With a photovoltaic cell's simulation (drift-diffusion, with HSE06's gap and AMSET on r2SCAN's bands), we obtain for NdZnAsO in P4/nmm a cell efficiency under the lamp of 3.53 %, a fill factor under the lamp of 58 %, a short-circuit current per watt under the lamp of 110 mA/W and an open-circuit voltage under the lamp of 0.55 V.